Calculated properties

| Formula | Symmetry | Case | Method | Remark | Result |
|---|---|---|---|---|---|
| CdHgS₃SeZn₂ | No. 6 | biaxial ε_∥ = +1.2%, (001) plane | DFT (r2SCAN) | without LO-TO splitting | highest Γ-point phonon frequency 306 cm^-1 |
| N₄Ti₃V | No. 221 | - | DFT (r2SCAN) | - | principal EFG component V_zz at the Ti site -0.87 ×10²¹ V/m²; Ti quadrupolar asymmetry parameter η_Q 0.00; Ti quadrupolar coupling constant C_Q (absolute value) 5.18 MHz; highest ν_NQR(Ti) 1.11 MHz; principal EFG component V_zz at the V site 0.00 ×10²¹ V/m² |
| Cu₃NbS₂Se₂ | No. 35 | Nb-site W | r2SCAN with HSE06 band edges | further charges may be stable | unpaired electron number in the q = +1 state 0.00; unpaired electron number in the q = 0 state 1 |
| CsV2O5 | P21/c | - | r2SCAN+U | - | K_0 28 GPa |
| La₂Mn₂O₃Se₂ | No. 139 | neutral La vacancy, at the La-rich extreme | DFT (r2SCAN) | - | defect formation energy (no ionic relaxation) 10.86 eV |
| GaLi₂ | No. 63 | - | DFT (r2SCAN) | - | absorption cross section per particle volume (C_abs/V) for a small sphere immersed in water, 400 to 700 nm 16 μm²/μm³; absorption cross section per particle volume (C_abs/V) for a small sphere immersed in water, 700 to 1350 nm 12 μm²/μm³ |
| NiTa2F12 | P-1 | sheet, 1 layer | DFT (r2SCAN) | - | CBM depth below vacuum 4.95 eV |
| HfTa2Mo | Immm | - | DFT (r2SCAN) | - | resistivity–mean free path product along the worst axis 11.0 ×10⁻¹⁶ Ω m² |
| ErHg2In | Fm-3m | (331) surface | DFT (LDA) | - | surface energy per unit area 0.79 J/m2 |
| B₂FeTi₂ | No. 65 | - | DFT (r2SCAN) | - | K_0 181 GPa |
| Ag₃Cs₂RbSb₂ | No. 166 | - | r2SCAN+rVV10 shifted to the HSE06 gap | - | refractive index for 589 nm light polarised normal to the c axis 3.42; refractive index n_c at 589 nm 3.53 |
| CdMg₂O₃ | No. 164 | self-trapped hole polaron | DFT (r2SCAN) | - | polaron stabilization energy 0.39 eV; height of the level above the top of the valence band 1.25 eV; lattice distortion energy 0.86 eV; barrier height for site-to-site hopping 0.16 eV |